Calculated properties

HSEsol gives Ag8Ga (space group No. 139) a unit cell volume (18 atoms) of 300.7 Å³ and a volume per atom of 16.71 Å³. DFT (PBEsol) gives NbCoNi3Ag (space group R3m) a unit cell volume (hexagonal axes) of 219.3 Å³, a number of formula units Z of 3 and a volume per atom of 12.19 Å³. r2SCAN+rVV10 predicts that C9H6N2OS2 (space group No. 2) has a unit-cell volume of 444.4 Å³ and a number of formula units Z of 2. DFT (LDA) gives HgAsN (space group P3m1) a unit cell volume (3 atoms) of 48.83 Å³. DFT (r2SCAN) gives PbBPO5 (space group P3121) a cell volume (24 atoms) of 285.8 Å³. DFT (r2SCAN) gives Cu2HgSe2SiTe2 (space group No. 42) a unit-cell volume (Z = 4) of 809.8 Å³. DFT (r2SCAN) gives hcp tin a volume of the conventional unit cell of 54.02 Å³ and a number of atoms in the cell of 2. PET-OMat-S (machine-learned potential) gives Tl2InScF6 (space group Fm-3m) a unit cell volume of 795.8 Å³ and a number of atoms in the cell of 40. r2SCAN+rVV10 predicts that strontium magnesium fluoride (space group No. 36) has a unit cell volume of 312.7 Å³, a number of atoms in the cell of 24 and a volume per atom of 13.03 Å³. DFT (r2SCAN) predicts that MoPd2 (space group No. 63) has a volume of the conventional unit cell of 178.7 Å³ and a number of formula units Z of 4. DFT (r2SCAN) predicts that AlRuY2 (space group No. 123) has a unit-cell volume of 86.72 Å³ and a number of atoms in the cell of 4. DFT (PBEsol) predicts that MoTa4Ti (space group No. 2) has a cell volume of 102.1 Å³ and a number of atoms in the cell of 6. DFT (r2SCAN) gives C8NbTi7 (space group No. 225) a unit-cell volume of 657.9 Å³, a number of atoms in the cell of 64 and a volume per atom of 10.28 Å³. hybrid DFT (HSE06) predicts that SrBe2P2 (space group P-3m1) has a volume of the conventional unit cell (5 atoms) of 86.30 Å³. DFT (LDA) predicts that indium(I) bromide (space group No. 221) has a unit cell volume (Z = 1) of 55.24 Å³. MS-PBEl gives C4NbSi2W (space group No. 156) a unit cell volume of 95.22 Å³, a number of formula units Z of 1 and a volume per atom of 11.90 Å³.